compound	space group	method	result
orthorhombic Li2 O3 Zr1	Cmmm	SCAN+rVV10	cell volume V 127.5 Å³; number of formula units Z 2
tetragonal Mg2 Na1 Rb1 Sb2	P4mm	r2SCAN+rVV10	unit cell volume 187.1 Å³; number of formula units Z 1; volume per atom 31.19 Å³
calcite CaCO3	R-3c	r2SCAN+rVV10	volume of the unit cell (hexagonal axes, 30 atoms) 365.3 Å³; volume per atom 12.18 Å³
tetragonal As1 Fe1 Li1	P4/nmm	r2SCAN	unit cell volume 94.44 Å³; number of atoms in the cell 6